First-principles data

We ran r²SCAN on Mn₄SnSe₈ (R3̄m, #166) and found that its E_above_hull is 47 meV/atom, its E_coh per atom is 3.45 eV per atom, its N(E_F) is 0.44 per eV per atom, its bare electronic specific heat coefficient γ is 13.4 mJ/(mol K²), its ρ_calc is 5.13 g/cm^3 and its heat of formation with spin-orbit effects included is -0.650 eV per atom.

We ran PBEsol+DMFT on CaRh₂Sn₇ (I4/mmm, #139) and found that its Sommerfeld coefficient is 9.30 mJ/(mol K²).

When ErFe₂Ge₂ (I4/mmm, #139) is calculated with r²SCAN, the E_above_hull is 0.0 meV/atom, the N(E_F) is 0.31 per eV per atom, the bare electronic specific heat coefficient γ is 3.70 mJ/(mol K²), the ρ_calc is 8.59 g/cm^3 and the net magnetisation without the 4f contribution is 5.27 μB per formula unit.

Measurements on Cr3Rh (Pm-3n) find a Sommerfeld coefficient of 34.6 mJ/(mol K²) (β A15). We ran r²SCAN on Cr₃Rh (Pm3̄n, #223) and found that its E_above_hull is 142 meV/atom, its E_coh per atom is 3.91 eV per atom, its N(E_F) is 1.04 per eV per atom, its bare electronic specific heat coefficient γ is 9.84 mJ/(mol K²) and its ρ_calc is 8.04 g/cm^3.

When Ba₂Pt₅Si₄ (C2/m, #12) is calculated with r²SCAN, the E_above_hull is 101 meV/atom, the E_coh per atom is 5.54 eV per atom, the N(E_F) is 0.46 per eV per atom, the bare electronic specific heat coefficient γ is 12.1 mJ/(mol K²), the ρ_calc is 9.75 g/cm^3 and the heat of formation with spin-orbit effects included is -0.870 eV per atom.

When BaIr₂Al₃ (Cmcm, #63) is calculated with r²SCAN, the E_above_hull is 2 meV/atom, the E_coh per atom is 5.31 eV per atom, the N(E_F) is 0.45 per eV per atom, the bare electronic specific heat coefficient γ is 6.30 mJ/(mol K²), the ρ_calc is 8.46 g/cm^3 and the heat of formation with spin-orbit effects included is -0.785 eV per atom.

When Na₃CrCl₆ (P3̄1c, #163) is calculated with r2SCAN+U, the C_V,m at 50 K is 72 J/(mol K), the C_V,m at 100 K is 156 J/(mol K), the C_V,m at 200 K is 217 J/(mol K), the C_V,m at 298 K is 234 J/(mol K), the C_V,m at 600 K is 245 J/(mol K) and the C_V,m at 1000 K is 248 J/(mol K).

We ran PBEsol+DMFT on a (110)-oriented surface of Mg₂TiAu₃ (P4/mmm, #123) (6.7 Å thick film) and found that its Sommerfeld coefficient is 18.306 mJ/(mol K²).

We ran r²SCAN on PdPt₂Se₄ (Fd3̄m, #227) and found that its E_above_hull is 21 meV/atom, its E_coh per atom is 4.05 eV per atom, its N(E_F) is 0.18 per eV per atom, its bare electronic specific heat coefficient γ is 2.94 mJ/(mol K²), its ρ_calc is 9.18 g/cm^3 and its heat of formation with spin-orbit effects included is -0.391 eV per atom.

When GaAl₄Sb₅ (Imm2, #44) is calculated with r2SCAN+rVV10, the S_vib(50 K) is 47 J/(mol K), the S_vib(100 K) is 122 J/(mol K), the S_vib(200 K) is 246 J/(mol K), the S_vib(298 K) is 333 J/(mol K), the S_vib(600 K) is 500 J/(mol K) and the S_vib(1000 K) is 625 J/(mol K).

We ran r²SCAN on GdCuO₃ (Pnma, #62) and found that its C_V,m at 50 K is 15.5 J/(mol K), its C_V,m at 100 K is 41.0 J/(mol K), its C_V,m at 200 K is 79.0 J/(mol K), its C_V,m at 298 K is 98.5 J/(mol K), its C_V,m at 600 K is 117.0 J/(mol K) and its C_V,m at 1000 K is 122.0 J/(mol K).

We ran r²SCAN on MgPd2Al3 (P6/mmm) and found that its E_above_hull is 55 meV/atom, its E_coh per atom is 4.08 eV per atom, its N(E_F) is 0.26 per eV per atom, its bare electronic specific heat coefficient γ is 3.72 mJ/(mol K²) and its ρ_calc is 5.24 g/cm^3.